Calculated properties

formula; symmetry; theory; result
AuV2O6; Ibam; r2SCAN+U shifted to the HSE06 gap; "E_onset (direct absorption, α = 10/μm) 1.72 eV; limiting efficiency of a 0.5-micrometre-thick solar cell based on the direct absorption spectrum 19.1 %"
As1 Br1 Hg1 S2; P21/m; r2SCAN+rVV10 shifted to the HSE06 gap; "E_onset (direct absorption, α = 10/μm) 1.64 eV; limiting efficiency of a 0.5-micrometre-thick solar cell based on the direct absorption spectrum 29.2 %"
Mg3 N3 V1; Cmcm; r2SCAN shifted to the HSE06 gap; "E_onset (direct absorption, α = 10/μm) 1.42 eV; limiting efficiency of a 0.5-micrometre-thick solar cell based on the direct absorption spectrum 33.4 %"
Fr2TlCeF6; Fm-3m; r2SCAN+U shifted to the HSE06 gap; "E_onset (direct absorption, α = 10/μm) 6.74 eV; α_direct at λ = 589 nm 0.00 per μm; limiting efficiency of a 0.5-micrometre-thick solar cell based on the direct absorption spectrum 0.0 %"
F8 Pa1 Tl3; Pm-3m; r2SCAN shifted to the HSE06 gap; "E_onset (direct absorption, α = 10/μm) 4.55 eV; α_direct at λ = 589 nm 0.00 per μm; limiting efficiency of a 0.5-micrometre-thick solar cell based on the direct absorption spectrum 0.0 %"
Li6ZnF8; Fm-3m; r2SCAN shifted to the HSE06 gap; "E_onset (direct absorption, α = 10/μm) 10.34 eV; α_direct at λ = 589 nm 0.00 per μm; limiting efficiency of a 0.5-micrometre-thick solar cell based on the direct absorption spectrum 0.0 %"
cubic hafnium pyrovanadate; Pa-3; r2SCAN shifted to the HSE06 gap; "E_onset (direct absorption, α = 10/μm) 4.48 eV; α_direct at λ = 589 nm 0.00 per μm; limiting efficiency of a 0.5-micrometre-thick solar cell based on the direct absorption spectrum 0.0 %"
Ba3 In2 O11 Zn5; F-43m; r2SCAN shifted to the HSE06 gap; "E_onset (direct absorption, α = 10/μm) 4.39 eV; α_direct at λ = 589 nm 0.00 per μm; limiting efficiency of a 0.5-micrometre-thick solar cell based on the direct absorption spectrum 1.6 %"
Mo1 O5 S1; P-1; r2SCAN+U shifted to the HSE06 gap; "E_onset (direct absorption, α = 10/μm) 1.83 eV; limiting efficiency of a 0.5-micrometre-thick solar cell based on the direct absorption spectrum 26.7 %"
Cs1 H6 Ir1 Rb2; Fm-3m; r2SCAN shifted to the HSE06 gap; "E_onset (direct absorption, α = 10/μm) 5.02 eV; α_direct at λ = 589 nm 0.00 per μm; limiting efficiency of a 0.5-micrometre-thick solar cell based on the direct absorption spectrum 0.0 %"
Ag3 Se4 Tl1 Zr1; P-43m; r2SCAN+rVV10 shifted to the HSE06 gap; "E_onset (direct absorption, α = 10/μm) 3.32 eV; α_direct at λ = 589 nm 0.00 per μm; limiting efficiency of a 0.5-micrometre-thick solar cell based on the direct absorption spectrum 2.5 %"
NaCa2TcH6; Fm-3m; r2SCAN shifted to the HSE06 gap; "E_onset (direct absorption, α = 10/μm) 3.75 eV; α_direct at λ = 589 nm 0.00 per μm; limiting efficiency of a 0.5-micrometre-thick solar cell based on the direct absorption spectrum 1.6 %"
Cu1 Na2 P1; Cmcm; r2SCAN shifted to the HSE06 gap; "E_onset (direct absorption, α = 10/μm) 1.80 eV; limiting efficiency of a 0.5-micrometre-thick solar cell based on the direct absorption spectrum 22.9 %"
I1 O5 Sr2; C2; r2SCAN shifted to the HSE06 gap; "E_onset (direct absorption, α = 10/μm) 1.94 eV; limiting efficiency of a 0.5-micrometre-thick solar cell based on the direct absorption spectrum 6.5 %"
Fr2LiSbBr6; Fm-3m; r2SCAN+rVV10 shifted to the HSE06 gap; "E_onset (direct absorption, α = 10/μm) 3.50 eV; α_direct at λ = 589 nm 0.00 per μm; limiting efficiency of a 0.5-micrometre-thick solar cell based on the direct absorption spectrum 1.2 %"